Simulation summary

In the lab, MgLiBN2 (tetragonal) shows a density of 1.81 g/cm³ (X-ray density). HSE06+D3 gives tetragonal MgLiBN2 [I-4m2, no. 119] a calculated least direct gap of 4.75 eV, a density of 1.89 g/cm³ and an energy above competing phases of 54 meV/atom.
r2SCAN+U gives BaNiCo2F8 [P-1] an electrons per atom (filled shells, Ba 5p) of 5.9, a band centre from the valence band top (filled shells, Ba 5p) of -10.43 eV, an electrons per atom (filled shells, Ni 3d) of 8.1, a band centre from the valence band top (filled shells, Ni 3d) of -2.42 eV, an electrons per atom (filled shells, Co 3d) of 7.1 and a band centre from the valence band top (filled shells, Co 3d) of -2.26 eV.
r2SCAN+rVV10 gives Ga7AlSb8 [F-43m] (at 300 K) a lattice thermal conductivity of 35 W/(m K), an isotopically pure lattice thermal conductivity of 36 W/(m K), a lattice thermal conductivity in 100 nm grains of 8.5 W/(m K), a lattice thermal diffusivity of 26 mm²/s, an isochoric heat capacity of 1.37 MJ/(m³ K) and a heat capacity weighted anharmonic linewidth percent of frequency of 0.47.
r2SCAN predicts that tetragonal AlPdZr6 [I4/mmm, no. 139] has a colour CIELAB (L*) of 82, a colour CIELAB (a*) of -1, a colour CIELAB (b*) of 8 and a colour CIELAB (C*) of 8.
vdW-DF predicts that tetragonal InMgI2Cl [P4/mmm, no. 123] has a volume of 36.4 Å³/atom.
r2SCAN predicts that tetragonal Ir4Ni [I4/m, no. 87] has a states at the Fermi level per eV per atom of its element (Ni 3d) of 1.31 and a states at the Fermi level per eV per atom of its element (Ir 5d) of 0.86.
r2SCAN with spin–orbit coupling predicts that monoclinic ordered Na1.5Li0.5PbO3 [C2/m, no. 12] has a r2SCAN gap with the coupling of 1.90 eV.
HSE06 predicts that rock-salt magnesium telluride has a net magnetic moment of 0.00 μB/atom.